Calculated properties

I4/mcm Hf2Si(001) on Pnma Ca2Si(100)
functional: r2SCAN+rVV10
d$_{min}$ (film–substrate): 2.79 angstrom
interfacial dipole energy: 2.59 eV

P3121 GeO2(10-11) on Fm-3m BaS(100)
functional: r2SCAN+rVV10
d$_{min}$ (film–substrate): 2.20 angstrom

R-3 Ba2BiSbO6(01-12) on C2/m Ga2O3(100)
functional: r2SCAN+rVV10
d$_{min}$ (film–substrate): 1.89 angstrom

cubic ZrRu(110)/ilmenite-type CaSnO$_{3}$(10$\bar{1}$4) stack
functional: r2SCAN+rVV10
d$_{min}$ (film–substrate): 2.11 angstrom
interfacial dipole energy: 0.969 eV

TaN(10$\bar{1}$0) (P$\bar{6}$m2)/tetragonal AgInS$_{2}$(110) stack, fit 3
functional: r2SCAN+rVV10
d$_{min}$ (film–substrate): 2.35 angstrom
interfacial dipole energy: -0.335 eV

Fm-3m TaN(100) on P3121 Te(10-10), fit 2
functional: r2SCAN+rVV10
d$_{min}$ (film–substrate): 2.88 angstrom
interfacial dipole energy: -0.607 eV

cubic MgAl$_{2}$O$_{4}$(100)/cubic Si(100) stack, fit 2
functional: r2SCAN+rVV10
d$_{min}$ (film–substrate): 1.74 angstrom

P63/mmc Mg(0001) on I-42d CdSiAs2(110)
functional: r2SCAN+rVV10
d$_{min}$ (film–substrate): 2.64 angstrom
interfacial dipole energy: -0.52 eV

hexagonal Cr$_{2}$AlC(10$\bar{1}$0)/monoclinic Ga$_{2}$O$_{3}$(100) stack
functional: r2SCAN+rVV10
d$_{min}$ (film–substrate): 1.82 angstrom
interfacial dipole energy: 0.26 eV

R-3c LaAlO3(01-12) on Cmce Ta3I7(001)
functional: r2SCAN+rVV10
d$_{min}$ (film–substrate): 2.47 angstrom

orthorhombic AuSn$_{4}$(001)/orthorhombic BaAu$_{2}$P$_{4}$(011) stack
functional: r2SCAN+rVV10
d$_{min}$ (film–substrate): 2.56 angstrom
interfacial dipole energy: -0.517 eV

cubic TiN(100)/tetragonal Ba$_{2}$ZnN$_{2}$(001) stack
functional: r2SCAN+rVV10
d$_{min}$ (film–substrate): 1.89 angstrom

P6/mmm ZrB2(0001) on P4/nmm Bi2OS2(001)
functional: r2SCAN+rVV10
d$_{min}$ (film–substrate): 2.52 angstrom

fcc Ni(100)/chalcopyrite MgGeP$_{2}$(001) stack
functional: r2SCAN+rVV10
d$_{min}$ (film–substrate): 2.13 angstrom

orthorhombic PdSi(101)/monoclinic Ni$_{3}$Sn$_{4}$(100) stack
functional: r2SCAN+rVV10
d$_{min}$ (film–substrate): 2.19 angstrom

orthorhombic V$_{2}$MoO$_{8}$(010)/cubic GaAs(110) stack
functional: r2SCAN+rVV10
d$_{min}$ (film–substrate): 1.82 angstrom

L21 Co$_{2}$FeGa(110)/orthorhombic Sc$_{2}$Te$_{3}$(001) stack
functional: r2SCAN+rVV10
d$_{min}$ (film–substrate): 2.54 angstrom
interfacial dipole energy: 0.20 eV

P63/mmc Er(0001) on F-43m InP(110)
functional: r2SCAN+rVV10
d$_{min}$ (film–substrate): 2.63 angstrom
interfacial dipole energy: -0.88 eV

tetragonal YB$_{4}$(100)/monoclinic In$_{6}$S$_{7}$(101) stack
functional: r2SCAN+rVV10
d$_{min}$ (film–substrate): 1.89 angstrom
interfacial dipole energy: -0.61 eV

orthorhombic VB(001)/orthorhombic NiFe$_{2}$O$_{4}$(100) [spinel (110)] stack
functional: r2SCAN+rVV10
d$_{min}$ (film–substrate): 1.74 angstrom

α-Al(100)/monoclinic Ga$_{2}$O$_{3}$(100) stack
functional: r2SCAN+rVV10
d$_{min}$ (film–substrate): 1.87 angstrom
interfacial dipole energy: 0.415 eV

Fm-3m TiN(100) on Fddd Ag2SO4(001)
functional: r2SCAN+rVV10
d$_{min}$ (film–substrate): 2.07 angstrom
interfacial dipole energy: -2.00 eV

body-centered tetragonal In(101)/TiO$_{2}$(110) (P4$_{2}$/mnm) stack
functional: r2SCAN+rVV10
d$_{min}$ (film–substrate): 2.28 angstrom
interfacial dipole energy: -1.18 eV

NaCl-type HoS(100)/rhombohedral RbHoS$_{2}$(10$\bar{1}$1) stack
functional: r2SCAN+rVV10
d$_{min}$ (film–substrate): 2.78 angstrom
interfacial dipole energy: 0.67 eV

rhombohedral Bi(01$\bar{1}$2)/tetragonal CsAuCl$_{3}$(001) stack
functional: r2SCAN+rVV10
d$_{min}$ (film–substrate): 3.45 angstrom
interfacial dipole energy: -0.11 eV

Im-3m Ta(111) on R3m Sb2TeSe2(0001)
functional: r2SCAN+rVV10
d$_{min}$ (film–substrate): 2.68 angstrom
interfacial dipole energy: -0.834 eV

Pm-3m LuMg(100) on C2/m Ca3V2O8(201)
functional: r2SCAN+rVV10
d$_{min}$ (film–substrate): 2.02 angstrom
interfacial dipole energy: 0.09 eV

orthorhombic Ni$_{3}$B(010)/rhombohedral CuAlO$_{2}$(01$\bar{1}$2) stack
functional: r2SCAN+rVV10
d$_{min}$ (film–substrate): 1.90 angstrom
interfacial dipole energy: 0.279 eV

Pm-3m MgPd(111) on I41/a SrMoO4(001)
functional: r2SCAN+rVV10
d$_{min}$ (film–substrate): 1.97 angstrom
interfacial dipole energy: 0.0169 eV

hexagonal Sr(10$\bar{1}$1)/tetragonal Ba$_{2}$ZnN$_{2}$(001) stack
functional: r2SCAN+rVV10
d$_{min}$ (film–substrate): 2.40 angstrom
interfacial dipole energy: 1.62 eV

I4/mmm Cs2HgO2(001) on Fd-3m Si(100)
functional: r2SCAN+rVV10
d$_{min}$ (film–substrate): 3.82 angstrom
interfacial dipole energy: -2.04 eV

cubic TiN(100)/rhombohedral BaGeF$_{6}$(11$\bar{2}$0) stack
functional: r2SCAN+rVV10
d$_{min}$ (film–substrate): 2.34 angstrom
interfacial dipole energy: 0.0113 eV